Simulation summary

Compound & Space group & Theory & Remark & Result \\
\hline
Rh3La2C2 & P63/mmc, #194 & r2SCAN meta-GGA & - & volume of the conventional unit cell (14 atoms) 222.2 Å³ \\
AgAuTi4 & Cmmm, #65 & OFR2 & - & volume of the conventional unit cell 200.1 Å³; number of formula units Z 2 \\
Sn2AgCu2Co3 & Pmm2, #25 & DFT (PBE) & doubtful & volume of the unit cell 118.1 Å³; number of atoms in the cell 8 \\
TaCu3SeS3 & R3m, #160 & PET-OMAD-S+D3(BJ) (machine-learned potential) & - & unit cell volume (hexagonal axes, 24 atoms) 461.8 Å³; volume per atom 19.24 Å³ \\
Zr4O6(OH)4·H2O & C2/c, #15 & r2SCAN meta-GGA & - & conventional cell volume (84 atoms) 798.0 Å³ \\
GaAgS2 & Cc, #9 & PET-OMAD-S (machine-learned potential) & - & conventional cell volume 335.3 Å³; number of atoms in the cell 16 \\
Gd3(BO3)2(OH)3 & Cc & r2SCAN meta-GGA & - & unit cell volume 675.2 Å³; number of atoms in the cell 68; volume per atom 9.930 Å³ \\
Ti2LaKO6 & Fm-3m, #225 & MACE-MPA-0 (machine-learned potential) & - & cell volume (40 atoms) 483.5 Å³ \\
r-BN & R3m & GFN1-xTB (tight binding) & - & unit-cell volume (hexagonal axes, 6 atoms) 55.46 Å³; volume per atom 9.244 Å³ \\
PbZnVO5H & P212121, #19 & r2SCAN+rVV10 & - & cell volume V 425.5 Å³; number of formula units Z 4 \\
Ni3IrSi2 & P-6m2, #187 & r2SCAN meta-GGA & - & unit cell volume (Z = 1) 70.35 Å³; volume per atom 11.73 Å³ \\
PtHfSe2Te2 & P-3m1, #164 & rev-vdW-DF2 & - & volume of the conventional unit cell (Z = 1) 149.5 Å³; volume per atom 24.91 Å³ \\
Ga2LaSr & P21/m, #11 & MACE-MPA-0 (machine-learned potential) & - & volume of the unit cell (Z = 2) 238.8 Å³ \\
AlWS4 & C2/m, #12 & vdW-DF3-opt2 & - & volume of the unit cell (24 atoms) 436.2 Å³ \\
TlSrKCl6 & P312, #149 & r2SCAN+D4 & - & unit cell volume 289.6 Å³; number of atoms in the cell 9 \\
FeMoB2 & Pnma, #62 & SevenNet-l3i5 (machine-learned potential) & - & volume of the unit cell 149.6 Å³; number of atoms in the cell 16 \\
Ga2Ta2Fe & P4/mbm, #127 & DFT (PBEsol) & - & volume of the conventional unit cell 151.9 Å³; number of atoms in the cell 10; volume per atom 15.19 Å³ \\
NbVN2 & P-6m2, #187 & PET-OMat-S (machine-learned potential) & - & cell volume 39.18 Å³; number of formula units Z 1 \\
BeZn8Cu15LaGe7S32 & P1, #1 & B3LYP & - & unit cell volume (Z = 1) 1288 Å³; volume per atom 20.13 Å³ \\
TbCoSi2 & Cmcm & r2SCAN meta-GGA & - & unit cell volume (Z = 4) 258.1 Å³ \\
SnOs2Ti & Fm-3m, #225 & rSCAN & - & cell volume V 249.3 Å³; number of atoms in the cell 16; volume per atom 15.58 Å³ \\
Mo5Zr & Cmmm, #65 & r2SCAN+SOC & - & unit-cell volume (12 atoms) 197.5 Å³ \\
NiAs-type SnIr & P63/mmc, #194 & SCAN & - & conventional cell volume 75.74 Å³; number of formula units Z 2 \\
CSi5 & P3m1 & PET-OMAD-S (machine-learned potential) & - & cell volume 99.06 Å³; number of formula units Z 1 \\